First-principles data

1. CdPo (F-43m, #216), (110) slab: r2SCAN+rVV10 surface energy γ 0.31 J/m^2
2. RhIrMnHf (F-43m, #216), (110) slab, 4.4 Å thick: GGA-PBEsol surface energy γ 2.06 J/m^2
3. Na7EuBe8SiO32As7 (P1, #1), (011) slab: r²SCAN (remark: may be polar) surface energy γ 0.74 J/m^2
4. BaLa2GeSe2 (P-3m1), (01-13) surface: r²SCAN surface energy γ 0.64 J/m^2
5. Ni2CoTi2Si4 (P3m1, #156), (11-20) slab, 3.8 Å thick: r2SCAN+rVV10 surface energy γ 2.29 J/m^2
6. Mg2SiSe4 (I-4, #82), (100) slab: r2SCAN+rVV10 surface energy γ 0.62 J/m^2
7. C54 TiGe2, (131) slab, TiGe2-terminated, with TiGe2 beneath: r²SCAN surface energy γ 1.32 J/m^2
8. Ca2SiO4 (I-42d, #122), (312) slab: r²SCAN surface energy γ 1.21 J/m^2
9. Al5Ni4Ru (C2/m, #12), (100) slab, 5.9 Å thick: HSE06 (remark: doubtful: it includes the strain energy of another functional's geometry) surface energy γ 2.00 J/m^2
10. In5Au3Sb (Imm2, #44), (010) slab, 13.9 Å thick: PET-OMAD-S (machine-learned potential) surface energy γ 0.66 J/m^2
11. Hf2Ni21B6 (Fm-3m), (100) surface, no spin: GGA-PBEsol surface energy γ 2.86 J/m^2
12. SnMgN2 (Pna21, #33), (010) slab, SnMgN2-terminated, with SnMgN2, pattern: 1 of 2 that end so beneath: r²SCAN surface energy γ 1.77 J/m^2
13. HfTaNi (P4/mbm), (310) surface, no spin: r²SCAN surface energy γ 2.45 J/m^2
14. V8WGe (P2/m), (301) surface: r²SCAN surface energy γ 2.70 J/m^2
15. BaGeBi2 (I-42d), (112) surface: r2SCAN+rVV10 surface energy γ 0.44 J/m^2
16. wurtsalt ZrZnN2, (10-11) slab: r²SCAN surface energy γ 1.41 J/m^2
17. Cu2Sr5O8 (I4/mmm, #139), (101) slab: r²SCAN surface energy γ 0.90 J/m^2
18. GaNi4Zr2Sb (P-3m1, #164), (10-10) slab, 10.7 Å thick: HSE06 (remark: doubtful: it includes the strain energy of another functional's geometry) surface energy γ 2.28 J/m^2
19. GeP3 (R-3m, #166), (0001) slab: r2SCAN+D4 surface energy γ 0.33 J/m^2
20. NbFeO4 (C2/m, #12), (100) slab, O-terminated, with Nb beneath: r2SCAN+U surface energy γ 1.09 J/m^2
21. GaMg2CuS4 (I-42m, #121), (101) slab, terminated by half a layer of Cu, with S beneath: r²SCAN surface energy γ 0.68 J/m^2
22. Ba3GeO (I4/mcm, #140), (001) slab, terminated by half a layer of Ba2O, with BaGe beneath: r2SCAN+rVV10 surface energy γ 0.77 J/m^2
23. AlIrSi6 (R-3m, #166), (10-11) slab: r²SCAN surface energy γ 1.45 J/m^2
24. Al6AsSb5 (C2, #5), (100) slab, 12.9 Å thick: HSE12 (remark: doubtful: it includes the strain energy of another functional's geometry) surface energy γ 0.64 J/m^2